Calculated properties

At the r2SCAN + spin-orbit coupling level, CoNiSb (cobalt nickel antimonide) (space group P4/nmm) shows a magnetocrystalline anisotropy constant of 1.29 MJ/m³ and a magnetocrystalline anisotropy (MCA) of 0.37 meV per magnetic atom.